{"compound": "La2HfO4", "space_group": "R3m", "method": "DFT-r2SCAN", "unit-cell volume (hexagonal axes) [Å³]": 3370, "number of formula units Z": 27, "volume per atom [Å³]": 17.83}
{"compound": "monoclinic Cu2HgSiSe2Te2", "space_group": "C2", "method": "DFT (LDA)", "unit-cell volume (16 atoms) [Å³]": 387.7}
{"compound": "Li2Mo2N3S", "space_group": "P3m1", "method": "r2SCAN+rVV10", "unit-cell volume (8 atoms) [Å³]": 85.60}
{"compound": "monoclinic Sn2Ge3Si3", "space_group": "Pm", "method": "DFT-r2SCAN", "unit-cell volume [Å³]": 196.5, "number of formula units Z": 1}